| compound | symmetry | method | magnetic moment [μB/formula unit] |
|---|---|---|---|
| Cs2 Mo6 S3 Se3 | P-6 | r2SCAN+rVV10 | 0.00 |
| L12 PtNi3 | - | r2SCAN | 2.82 |